DFT results

crystal; symmetry; system; functional; result
Cu2Cr3HfS8; #53; -; r2SCAN; "maximum phonon frequency 394 cm^-1; phonon band center 231 cm^-1; T_D derived from the average phonon frequency 442 K; largest gap in the vibrational density of states (VDOS) 7 cm^-1; ZPVE 42.9 meV/atom; specific heat at constant volume at 298 K 0.433 J/(g K)"
Mg4Sc5Ni; #123; uniaxial strain ∥ [001]: -1%; LDA; "mean density of states in a window of roughly ±0.2 eV centred on E_F 1.036 states/eV per atom; strain-induced change in total energy 0.229 meV/atom; axial stress under uniaxial loading (tensile positive) -0.286 GPa"
InTi4N3; #194; -; r2SCAN; "absorptive part of the interband relative permittivity at 3 eV 9.4; absorptive part of the interband relative permittivity at 5 eV 9.8"
SrBi4Fe4TiO15; #8; -; r2SCAN+U; calculated electronic band gap E_g with SOC included 2.57 eV
Cs2Pb2NpS6; #12; -; r2SCAN+rVV10; VB1–VB2 splitting in the spin channel of the VBM 0.08 eV
Cu2MgO4; #63; -; r2SCAN; "ΔE_hull 74 meV/atom; atomization energy per atom 4.20 eV per atom; theoretical density 5.59 g/cm³"
Y3Mg8; #166; -; r2SCAN; incompressibility 42 GPa
Sc2Fe2Ga; Immm; -; r2SCAN; "Sc-3d N(E_F) per eV per Sc atom 0.44; Fe-3d N(E_F) per eV per Fe atom 0.60; Ga-4s N(E_F) per eV per Ga atom 0.047; Ga-4p N(E_F) per eV per Ga atom 0.49"